Simulation summary

L21 Fe2VGe; r²SCAN; total magnetic moment 0.00 μB/formula unit
rhombohedral TiCoAl2 in R-3m; GGA-PBE (remark: another spin order may be lower); total magnetic moment 0.82 μB/formula unit
orthorhombic TiVO4 in Cmmm; r2SCAN+D3(BJ)-ATM; total magnetic moment 1.00 μB/formula unit
rhombohedral Pb6Sn(CO3)7 in R3; r²SCAN; total magnetic moment 0.00 μB/formula unit
monoclinic TlSc8Se3S9 in Cm; r²SCAN; total magnetic moment 0.00 μB/formula unit
tetragonal CoPt12Cu3 in P4/mmm; r²SCAN; total magnetic moment 0.00 μB/formula unit
cubic tricalcium tungstate in Ia-3; r²SCAN; total magnetic moment 0.00 μB/formula unit
monoclinic AlSb24As7S48 in Cm; r2SCAN+D4; total magnetic moment 0.00 μB/formula unit
cubic Ta3Ni4Ga5 in P-43m; r2SCAN+rVV10; total magnetic moment 0.00 μB/formula unit
orthorhombic Ru3Co in Pmm2; LDA; total magnetic moment 0.00 μB/formula unit
TaTi2VO8 in Cm; r2SCAN+rVV10 (remark: another spin order may be lower); total magnetic moment 2.00 μB/formula unit
orthorhombic VMnCoNi in Pmmm; GGA-PBEsol (remark: doubtful; another spin order may be lower); total magnetic moment 1.56 μB/formula unit
trigonal LiMnGaF6 in P321; r²SCAN; total magnetic moment 5.00 μB/formula unit
LiBe2P2 in P-3m1; r²SCAN; total magnetic moment 0.00 μB/formula unit
chalcopyrite CuGaSe2 in I-42d; r²SCAN; total magnetic moment 0.00 μB/formula unit
monoclinic lanthanum beryllate in C2/c; r²SCAN; total magnetic moment 0.00 μB/formula unit